DFT results

r2SCAN run on Sr2HoReO6 (Fm-3m) finished: absorption of a small sphere in water (400 to 700 nm) = 0.15 μm²/μm³, absorption of a small sphere in water (700 to 1350 nm) = 1.9 μm²/μm³
r2SCAN run on rhombohedral Hf₂PdZn₁₆ (R3m, No. 160) finished: absorption of a small sphere in water (400 to 700 nm) = 11 μm²/μm³, absorption of a small sphere in water (700 to 1350 nm) = 5.2 μm²/μm³
r2SCAN run on rhombohedral ScHf₃Mo₈ (R3m, No. 160) finished: absorption of a small sphere in water (400 to 700 nm) = 9.2 μm²/μm³, absorption of a small sphere in water (700 to 1350 nm) = 3.0 μm²/μm³
r2SCAN run on Pt12Cu3Ga (P4/mmm) finished: absorption of a small sphere in water (400 to 700 nm) = 15 μm²/μm³, absorption of a small sphere in water (700 to 1350 nm) = 2.6 μm²/μm³
r2SCAN run on Mn2NiPtN (P4/mmm) finished: absorption of a small sphere in water (400 to 700 nm) = 14 μm²/μm³, absorption of a small sphere in water (700 to 1350 nm) = 4.8 μm²/μm³
r2SCAN run on hexagonal Ba₃CrN₃ (P6₃/m, No. 176) finished: absorption of a small sphere in water (400 to 700 nm) = 11 μm²/μm³, absorption of a small sphere in water (700 to 1350 nm) = 4.9 μm²/μm³
r2SCAN run on orthorhombic Ca₆PdAg₅ (Cmmm, No. 65) finished: absorption of a small sphere in water (400 to 700 nm) = 47 μm²/μm³, absorption of a small sphere in water (700 to 1350 nm) = 6.2 μm²/μm³
r2SCAN run on tetragonal Ru₂InSi (P4/mmm, No. 123) finished: absorption of a small sphere in water (400 to 700 nm) = 14 μm²/μm³, absorption of a small sphere in water (700 to 1350 nm) = 10 μm²/μm³
r2SCAN run on rhombohedral ScZr₂Ir₄Zn (R3̄m, No. 166) finished: absorption of a small sphere in water (400 to 700 nm) = 13 μm²/μm³, absorption of a small sphere in water (700 to 1350 nm) = 5.9 μm²/μm³
r2SCAN run on hexagonal LuPbH (P6̄m2, No. 187) finished: absorption of a small sphere in water (400 to 700 nm) = 12 μm²/μm³, absorption of a small sphere in water (700 to 1350 nm) = 7.6 μm²/μm³
r2SCAN run on orthorhombic MgWB₄ (Immm, No. 71) finished: absorption of a small sphere in water (400 to 700 nm) = 20 μm²/μm³, absorption of a small sphere in water (700 to 1350 nm) = 5.1 μm²/μm³
r2SCAN run on LaY2In6 (P6/mmm) finished: absorption of a small sphere in water (400 to 700 nm) = 14 μm²/μm³, absorption of a small sphere in water (700 to 1350 nm) = 4.7 μm²/μm³
r2SCAN run on tetragonal LaNiCuSi₂ (I4̄m2, No. 119) finished: absorption of a small sphere in water (400 to 700 nm) = 16 μm²/μm³, absorption of a small sphere in water (700 to 1350 nm) = 9.3 μm²/μm³
r2SCAN run on rhombohedral Ba₂NiIrGa₆ (R3̄m, No. 166) finished: absorption of a small sphere in water (400 to 700 nm) = 14 μm²/μm³, absorption of a small sphere in water (700 to 1350 nm) = 4.8 μm²/μm³
r2SCAN run on orthorhombic Ba₂Au₃Sn (Pmm2, No. 25) finished: absorption of a small sphere in water (400 to 700 nm) = 25 μm²/μm³, absorption of a small sphere in water (700 to 1350 nm) = 10 μm²/μm³
r2SCAN run on orthorhombic PdAu₅In₂ (Pbam, No. 55) finished: absorption of a small sphere in water (400 to 700 nm) = 23 μm²/μm³, absorption of a small sphere in water (700 to 1350 nm) = 4.3 μm²/μm³
r2SCAN run on orthorhombic TaNb₁₅ (Cmmm, No. 65) finished: absorption of a small sphere in water (400 to 700 nm) = 13 μm²/μm³, absorption of a small sphere in water (700 to 1350 nm) = 4.6 μm²/μm³
r2SCAN run on monoclinic WNi (P2₁/m, No. 11) finished: absorption of a small sphere in water (400 to 700 nm) = 10 μm²/μm³, absorption of a small sphere in water (700 to 1350 nm) = 4.0 μm²/μm³
r2SCAN run on tetragonal MnFe₃Si₈ (P4/mmm, No. 123) finished: absorption of a small sphere in water (400 to 700 nm) = 7.9 μm²/μm³, absorption of a small sphere in water (700 to 1350 nm) = 4.6 μm²/μm³
r2SCAN+rVV10 run on monoclinic Ag₂InBi₂ (P2₁/m, No. 11) finished: absorption of a small sphere in water (400 to 700 nm) = 10 μm²/μm³, absorption of a small sphere in water (700 to 1350 nm) = 2.4 μm²/μm³
r2SCAN run on Ti2MnRh (Fm-3m) finished: absorption of a small sphere in water (400 to 700 nm) = 7.6 μm²/μm³, absorption of a small sphere in water (700 to 1350 nm) = 2.5 μm²/μm³
r2SCAN run on hexagonal Ag₆InSb (P6̄m2, No. 187) finished: absorption of a small sphere in water (400 to 700 nm) = 18 μm²/μm³, absorption of a small sphere in water (700 to 1350 nm) = 3.0 μm²/μm³
r2SCAN run on tetragonal Ta₄Pt₅Zn (P4/mmm, No. 123) finished: absorption of a small sphere in water (400 to 700 nm) = 14 μm²/μm³, absorption of a small sphere in water (700 to 1350 nm) = 4.1 μm²/μm³
r2SCAN run on orthorhombic Ca₂NiPdZn (Imm2, No. 44) finished: absorption of a small sphere in water (400 to 700 nm) = 23 μm²/μm³, absorption of a small sphere in water (700 to 1350 nm) = 7.4 μm²/μm³